DFT results

Q: What does r²SCAN+U+rVV10 give for Fr4MnCl6 (I4/mmm)?
A: The V/N is 36.8 A^3/atom.

Q: What does r2SCAN give for Ba3Sr7Ga4 (C2/m)?
A: The formation energy is -0.23 eV/atom.